When Ca3BN3 (space group P4/mmm) is calculated with r2SCAN, the unit cell volume is 102.1 Å³, the number of formula units Z is 1 and the volume per atom is 14.58 Å³.
When GaAl2Ir3Sr3Ba3 (space group Cm) is calculated with PBEsol, the conventional cell volume is 804.9 Å³ and the number of atoms in the cell is 24.
We ran MACE-MPA-0 (machine-learned potential) on ZnSnMg6Se8 (space group C2/m) and found that its conventional cell volume (Z = 2) is 692.5 Å³.
When Sn4SiGe3Se12 (space group P1) is calculated with rVV10, the volume of the conventional unit cell (20 atoms) is 567.2 Å³.